Compound & Space group & Theory & Result \\
\hline
yttrium tantalate & P-4m2 & SevenNet-0 (machine-learned potential) & unit cell volume (6 atoms) 69.63 Å³; volume per atom 11.61 Å³ \\
In4AuAg & P4/mmm & PET-OMAD-S (machine-learned potential) & conventional cell volume 140.3 Å³; number of atoms in the cell 6; volume per atom 23.38 Å³ \\
PbNi4Ca4 & C2/m & r²SCAN+rVV10 & unit cell volume (Z = 2) 382.6 Å³ \\
CdHg2S3 & Cc & DFT-PBEsol & unit cell volume 606.6 Å³; number of formula units Z 4 \\